Computed values

crystal, symmetry, theory, modulus of the Co atomic spin moment with SO coupling [μB]
CoRh₆Pt, C2/m, DFT (r2SCAN), 2.23